Computed values

| compound | symmetry | theory | electronic specific heat coefficient γ calculated with r2SCAN [mJ/(mol K²)] |
|---|---|---|---|
| orthorhombic ZnCu<sub>3</sub>Ti | Cmcm, #63 | r2SCAN with the coupling to phonons | 3.82 |
| orthorhombic In<sub>5</sub>AuBa<sub>2</sub> | Cmcm, #63 | r2SCAN with the coupling to phonons | 9.71 |
| orthorhombic NbBeTe | Cmcm, #63 | r2SCAN with the coupling to phonons | 5.99 |
| orthorhombic Zn<sub>5</sub>Ru | Immm, #71 | r2SCAN with the coupling to phonons | 5.70 |
| orthorhombic HgY<sub>3</sub>Te<sub>2</sub> | Immm, #71 | r2SCAN with the coupling to phonons | 6.98 |